DFT results

| Formula | Space group | System | Method | Remark | Result |
|---|---|---|---|---|---|
| cubic Ag<sub>3</sub>TaS<sub>4</sub> | P-43m, No. 215 | W replacing Ta (WTa), in the growth that favours it most | r2SCAN+rVV10 with HSE06 band edges | - | formation energy with Fermi level at valence band top (charge +1) 0.58 eV; formation energy with Fermi level at valence band top (charge 0) 1.83 eV; formation energy with Fermi level at valence band top (charge -1) 4.20 eV |
| orthorhombic Au<sub>3</sub>SF<sub>2</sub> | Immm, No. 71 | - | vdW-DF2 | - | density of states within about 0.2 eV of the Fermi level 0.282 states/eV per atom |
| orthorhombic LaZn<sub>5</sub>Ga<sub>7</sub> | Imm2, No. 44 | - | r2SCAN meta-GGA | - | volume 17.4 Å³ per atom |
| ScTi5Ru6 | Immm | - | r2SCAN meta-GGA | - | colour CIELAB (L*) 81; colour CIELAB (a*) 0.00; colour CIELAB (b*) -1; colour CIELAB (C*) 1 |
| orthorhombic Sr<sub>4</sub>Pt | Cmce, No. 64 | - | r2SCAN+rVV10 | - | states at the Fermi level per eV per atom of its element (Sr 4d) 0.55; states at the Fermi level per eV per atom of its element (Pt 5d) 0.037 |
| rhombohedral Ga<sub>5</sub>As<sub>2</sub>Sb<sub>3</sub> | R3m, No. 160 | - | r2SCAN meta-GGA | - | density of states within about 0.2 eV of the Fermi level 0.022 states/eV per atom |
| tetragonal Ba<sub>2</sub>RhAu<sub>3</sub>Sn<sub>4</sub> | P-4m2, No. 115 | - | r2SCAN meta-GGA | - | width of hyperbolic range 0.00 eV; mean interband ε2 from 800 to 2500 nm 31 |
| orthorhombic-I HfO<sub>2</sub> | - | (010) slab, O termination above Hf, O and O | r2SCAN meta-GGA | - | filled surface states above valence top 0.48 eV; tensile surface stress averaged over directions -1.0 N/m |
| NaAgCaCl4 | Imma | - | HSE06 hybrid DFT | - | computed least direct gap 4.93 eV; computed band gap with spin-orbit coupling 4.86 eV |
| hexagonal Ta<sub>6</sub>CoAs<sub>2</sub> | P-62m, No. 189 | - | r2SCAN meta-GGA | - | quadrupole coupling size (As) 1.23 MHz; highest NQR line (As) 0.615 MHz |
| tetragonal Ba<sub>4</sub>In<sub>2</sub>Se<sub>2</sub>S<sub>5</sub> | P4/mbm, No. 127 | - | r2SCAN+rVV10 | - | rms displacement along one axis at 0 K (Ba) 0.041 Å; rms displacement along one axis at 0 K (In) 0.040 Å; rms displacement along one axis at 0 K (Se) 0.048 Å; rms displacement along one axis at 0 K (S) 0.056 Å |
| orthorhombic Ca<sub>2</sub>RuO<sub>4</sub> | Pbca, No. 61 | - | r2SCAN meta-GGA | - | net magnetic moment 0.00 μB per atom |
| monoclinic Sr<sub>8</sub>PdZn<sub>2</sub> | C2/m, No. 12 | - | r2SCAN+rVV10 | - | field gradient Vzz (Pd) 2.24 ×10²¹ V/m²; field gradient's asymmetry (Pd) 0.96; quadrupole coupling size (Pd) 35.8 MHz; highest NQR line (Pd) 9.53 MHz; field gradient Vzz (Zn) -4.00 ×10²¹ V/m²; field gradient's asymmetry (Zn) 0.79 |
| cubic Ca<sub>3</sub>Ga<sub>2</sub>V<sub>3</sub>O<sub>12</sub> | Ia-3d, No. 230 | - | r2SCAN meta-GGA | - | bulk modulus 141 GPa |
| cubic Cs<sub>3</sub>Fe<sub>3</sub>Ru<sub>4</sub>O<sub>16</sub> | P-43m, No. 215 | - | r2SCAN+U, by a search for non-collinear orders | - | net moment with spins free to turn 3.00 μB per formula unit |
| monoclinic Sr<sub>2</sub>PdAg | P2<sub>1</sub>/m, No. 11 | - | r2SCAN meta-GGA | metallic, and in good metals electrons carry most of the heat | bulk over shear modulus 2.04; longitudinal sound speed 3.29 km/s; transverse sound speed 1.79 km/s; mean sound speed 2.00 km/s; Debye temperature 193 K; minimum lattice thermal conductivity 0.40 W/(m K) |
| hexagonal AcNiSb | P6<sub>3</sub>/mmc, No. 194 | - | r2SCAN+rVV10 | - | states at Fermi level with spin-orbit coupling 0.34 per eV per atom |
| MgCu5In2 | P4/mmm | - | r2SCAN meta-GGA | - | permittivity at 633 nm (ε1) 2.0; permittivity at 633 nm (ε2) 11 |
| rhombohedral MgVO<sub>2</sub> | R-3m, No. 166 | - | HSE06, on the structure from r2SCAN+U, of the electrons alone, at long wavelengths | - | birefringence 0.162; refractive index 2.028 |
| rhombohedral Ta<sub>3</sub>W | R-3m, No. 166 | - | r2SCAN meta-GGA | - | absorption of a small sphere in water (400 to 700 nm) 14 μm²/μm³; absorption of a small sphere in water (700 to 1350 nm) 6.2 μm²/μm³ |
| KHg2F7 | Cmmm | - | r2SCAN meta-GGA | - | volume 16.8 Å³ per atom |
| orthorhombic Sc<sub>3</sub>Ti | Pmm2, No. 25 | - | r2SCAN meta-GGA | - | field gradient Vzz (Ti) -1.72 ×10²¹ V/m²; field gradient's asymmetry (Ti) 0.68; quadrupole coupling size (Ti) 10.3 MHz; highest NQR line (Ti) 2.10 MHz |
| bixbyite-type Cr<sub>2</sub>O<sub>3</sub> | - | - | r2SCAN+U | - | electrons per atom (filled shells, Cr 3d) 4.1; band centre from the valence band top (filled shells, Cr 3d) -2.83 eV; electrons per atom (filled shells, O 2p) 5.0; band centre from the valence band top (filled shells, O 2p) -4.39 eV |
| SrMg2MoN4 | Pmn21 | - | r2SCAN meta-GGA | - | rms displacement along one axis at 0 K (Sr) 0.042 Å; rms displacement along one axis at 0 K (Mg) 0.052 Å; rms displacement along one axis at 0 K (Mo) 0.031 Å; rms displacement along one axis at 0 K (N) 0.056 Å |
| trigonal Rb<sub>16</sub>K<sub>7</sub>InRh<sub>8</sub>Cl<sub>48</sub> | P-3m1, No. 164 | - | r2SCAN meta-GGA | - | bulk modulus 10 GPa |
| monoclinic RhAs<sub>4</sub> | P2<sub>1</sub>/c, No. 14 | - | HSE06 hybrid DFT | - | computed band gap 0.00 eV |
| AgBS2 | - | (001) film, about 9 Å thick (on the ordered crystal's own axes), with Se for the outermost S | DFT (PBEsol) | - | ionization potential 5.89 eV |
| Hf3Se2 | I4/mmm | - | r2SCAN+rVV10 | - | formation energy -1.08 eV per atom |
| orthorhombic LuVO<sub>4</sub> | Cmcm, No. 63 | (111) slab | r2SCAN meta-GGA | perhaps lowered by a distortion | surface energy 0.83 J/m² |
| tetragonal Sr<sub>3</sub>Ca<sub>5</sub>Mn<sub>8</sub>O<sub>24</sub> | P4/mmm, No. 123 | - | r2SCAN+U shifted to the HSE06 gap | - | refractive index at 589 nm (across c) 2.97; refractive index at 589 nm (along c) 2.95 |
| monoclinic AgSe<sub>2</sub>O<sub>5</sub> | C2/c, No. 15 | at 300 K | r2SCAN+rVV10 | - | lattice thermal conductivity within one 100 nm grain (a) 1.4 W/(m K); lattice thermal conductivity within one 100 nm grain (b) 1.8 W/(m K); lattice thermal conductivity within one 100 nm grain (c) 2.0 W/(m K) |
| tetragonal TaW<sub>8</sub> | I4/mmm, No. 139 | - | r2SCAN meta-GGA | doubtful | density of states within about 0.4 eV of the Fermi level 0.414 states/eV per atom |